First-principles data

Q: What does r2SCAN give for Ru2HfAl (P4/mmm, No. 123)?
A: The Ru 4d PDOS at EF (states/eV/Ru atom) is 0.53, the Hf 5d PDOS at EF (states/eV/Hf atom) is 0.28 and the Al 3p PDOS at EF (states/eV/Al atom) is 0.29.

Task: estimate the r2SCAN result for TbAl2 (Fd-3m).
Answer: Tb 5d PDOS at EF (states/eV/Tb atom) 1.18 and Al 3p PDOS at EF (states/eV/Al atom) 0.42

Task: estimate the r2SCAN result for MgZnGe (P4/nmm, No. 129).
Answer: Zn 3d PDOS at EF (states/eV/Zn atom) 0.013, Ge 4s PDOS at EF (states/eV/Ge atom) 0.021 and Ge 4p PDOS at EF (states/eV/Ge atom) 0.36

Task: estimate the r2SCAN result for LaAuIn (Pnma, No. 62).
Answer: La 5d PDOS at EF (states/eV/La atom) 0.97, La 4f PDOS at EF (states/eV/La atom) 0.13, Au 5d PDOS at EF (states/eV/Au atom) 0.10, In 5s PDOS at EF (states/eV/In atom) 0.035 and In 5p PDOS at EF (states/eV/In atom) 0.88

Task: estimate the r2SCAN result for Mo2Mn4Al3C3 (C2/c, No. 15).
Answer: Mo 4d PDOS at EF (states/eV/Mo atom) 1.02, Mn 3d PDOS at EF (states/eV/Mn atom) 0.76, Al 3p PDOS at EF (states/eV/Al atom) 0.15 and C 2p PDOS at EF (states/eV/C atom) 0.11

Q: What does r2SCAN give for MoRu3Ga2 (P4/mmm, No. 123)?
A: The Mo 4d PDOS at EF (states/eV/Mo atom) is 1.36, the Ru 4d PDOS at EF (states/eV/Ru atom) is 0.79, the Ga 4s PDOS at EF (states/eV/Ga atom) is 0.011 and the Ga 4p PDOS at EF (states/eV/Ga atom) is 0.10.

Task: estimate the r2SCAN result for Nb3V2Mo3 (Immm).
Answer: Nb 4d PDOS at EF (states/eV/Nb atom) 0.47, V 3d PDOS at EF (states/eV/V atom) 1.18 and Mo 4d PDOS at EF (states/eV/Mo atom) 0.50

Task: estimate the r2SCAN+U result for Co5Cr3O16 (Cm).
Answer: Co 3d PDOS at EF (states/eV/Co atom) 0.098, Cr 3d PDOS at EF (states/eV/Cr atom) 0.35 and O 2p PDOS at EF (states/eV/O atom) 0.11

Q: What does r2SCAN give for La2ScPt4Al3 (P-4m2, No. 115)?
A: The La 5d PDOS at EF (states/eV/La atom) is 0.90, the La 4f PDOS at EF (states/eV/La atom) is 0.10, the Sc 3d PDOS at EF (states/eV/Sc atom) is 0.76, the Pt 5d PDOS at EF (states/eV/Pt atom) is 0.28 and the Al 3p PDOS at EF (states/eV/Al atom) is 0.57.

Task: estimate the r2SCAN result for ScNi4Si2 (P42/mnm).
Answer: Sc 3d PDOS at EF (states/eV/Sc atom) 0.90, Ni 3d PDOS at EF (states/eV/Ni atom) 0.80 and Si 3p PDOS at EF (states/eV/Si atom) 0.52

Q: What does r2SCAN give for Zr4GeC2Sb (P-6m2, No. 187)?
A: The Zr 4d PDOS at EF (states/eV/Zr atom) is 0.60, the Ge 4s PDOS at EF (states/eV/Ge atom) is 0.021, the Ge 4p PDOS at EF (states/eV/Ge atom) is 0.35, the C 2p PDOS at EF (states/eV/C atom) is 0.088, the Sb 5s PDOS at EF (states/eV/Sb atom) is 0.029 and the Sb 5p PDOS at EF (states/eV/Sb atom) is 0.68.

Task: estimate the r2SCAN result for ErFe2Si2 (I4/mmm).
Answer: Er 5d PDOS at EF (states/eV/Er atom) 0.33, Fe 3d PDOS at EF (states/eV/Fe atom) 0.33 and Si 3p PDOS at EF (states/eV/Si atom) 0.14

Q: What does r2SCAN give for Zr3Zn2Ga4 (C2/m)?
A: The Zr 4d PDOS at EF (states/eV/Zr atom) is 0.58, the Zn 3d PDOS at EF (states/eV/Zn atom) is 0.011, the Ga 4s PDOS at EF (states/eV/Ga atom) is 0.009 and the Ga 4p PDOS at EF (states/eV/Ga atom) is 0.089.

Q: What does r2SCAN give for PdCuAu2 (P4/mmm, No. 123)?
A: The Pd 4d PDOS at EF (states/eV/Pd atom) is 0.29, the Cu 3d PDOS at EF (states/eV/Cu atom) is 0.093 and the Au 5d PDOS at EF (states/eV/Au atom) is 0.086.

Task: estimate the r2SCAN result for Nb6WAl (Amm2, No. 38).
Answer: Nb 4d PDOS at EF (states/eV/Nb atom) 0.71, W 5d PDOS at EF (states/eV/W atom) 0.57 and Al 3p PDOS at EF (states/eV/Al atom) 0.26

Q: What does r2SCAN give for La2AgZn3Ga4 (P-4m2, No. 115)?
A: The La 5d PDOS at EF (states/eV/La atom) is 0.61, the La 4f PDOS at EF (states/eV/La atom) is 0.084, the Ag 4d PDOS at EF (states/eV/Ag atom) is 0.077, the Zn 3d PDOS at EF (states/eV/Zn atom) is 0.014, the Ga 4s PDOS at EF (states/eV/Ga atom) is 0.040 and the Ga 4p PDOS at EF (states/eV/Ga atom) is 0.36.